VB3 [Amm2] / DFT (r2SCAN) / plasma frequency 4.07 eV / rms Fermi velocity 3.93 ×10⁵ m/s / resistivity times mean free path 12.4 ×10⁻¹⁶ Ω m² / lowest plasma frequency 3.31 eV / highest plasma frequency 4.58 eV / resistivity times mean free path along best axis 9.79 ×10⁻¹⁶ Ω m²
Ta3NpK4O12 [Im-3m] / DFT (r2SCAN) / energy of formation -2.9 eV per atom
Rb2AgCaCl5 [Cmc21] / r2SCAN+rVV10 / hole mass (along a) 1.9 m_e / hole mass (along c) 3.3 m_e
BeZn3S4 [I-42m], conduction electrons / r2SCAN + spin-orbit coupling / highest power factor over relaxation time (with a coefficient of at least 100 microvolt per K, 300 K) 2.0 ×10¹⁰ W/(m K² s) / highest power factor over relaxation time (with a coefficient of at least 100 microvolt per K, 600 K) 10 ×10¹⁰ W/(m K² s)
Sr2Pb3O8 [C2/m] / DFT (r2SCAN) / bulk modulus 94 GPa
Sn2Cd2BaNa2 [R-3m] / DFT (r2SCAN) / nearest neighbours (Cd–Sn) 2.87 Å / nearest neighbours (Na–Cd) 3.27 Å / nearest neighbours (Ba–Sn) 3.72 Å
PuCuKBr5 [C2/c] / r2SCAN+rVV10 / energy of formation -1.5 eV per atom
Mo2Ca5N7 [P-1], hole carriers / HSE06 + spin-orbit coupling / Seebeck coefficient at 300 K (doping 1e+18 per cm³) 675 μV/K / Seebeck coefficient at 300 K (doping 1e+19 per cm³) 476 μV/K / Seebeck coefficient at 300 K (doping 1e+20 per cm³) 277 μV/K / Seebeck coefficient at 300 K (doping 1e+21 per cm³) 74 μV/K
NiMgRb2F6 [P4/mmm] / r2SCAN+U / energy above hull 1 meV/atom / density 4.54 g/cm³
TiBaN2 [P4/nmm] / G₀W₀@r2SCAN / calculated band gap by G0W0 1.87 eV
calcite (CaCO3) / DFT (r2SCAN) / energy of formation -2.4 eV per atom [lab value: formation enthalpy -1207 kJ/mol (marble (calcite), 298 K)]
double perovskite Ca3TeO6, evaluated at temperature T = 300 K / DFT (r2SCAN) / frequency below which heat is carried (50%) 64 cm-1 / frequency below which heat is carried (90%) 212 cm-1